* BaHfAs2O8 (C2/m), at 16 GPa: DFT (r2SCAN) orientationally averaged electronic relative permittivity εr,∞ 3.480, long-wavelength refractive index n∞ averaged over polarisation directions 1.865
* InBiTa2O8 (indium bismuth tantalum oxide) (P-1, No. 2): DFT (r2SCAN) orientationally averaged electronic relative permittivity εr,∞ 5.250, long-wavelength refractive index n∞ averaged over polarisation directions 2.291
* In2GaAl2N5 (indium gallium aluminum nitride) (R3m, No. 160), +2% uniaxial strain along [1-100], other dimensions held: DFT (r2SCAN) (remark: doubtful) orientationally averaged electronic relative permittivity εr,∞ 5.834, long-wavelength refractive index n∞ averaged over polarisation directions 2.415
* Ga2Al2BP5 (R3m), +0.5% biaxial strain in the (10-10) plane: DFT (r2SCAN) (remark: doubtful) orientationally averaged electronic relative permittivity εr,∞ 8.716, long-wavelength refractive index n∞ averaged over polarisation directions 2.952